Simulation summary

Calculations on hexagonal BaTcO3 with DFT-r2SCAN yield a maximal altermagnetic spin-splitting energy of 0.14 eV, an average AM spin splitting of 0.017 eV and an altermagnetic (AM) stabilisation energy ΔE = min(E_non-AM) − min(E_AM) of 51.3 meV per magnetic atom.